First-principles data

When tetragonal AgInGa5 (space group P4/mmm) is calculated with PET-MAD-S 1.6 (machine-learned potential), the volume of the conventional unit cell is 137.5 Å³, the number of formula units Z is 1 and the volume per atom is 19.65 Å³.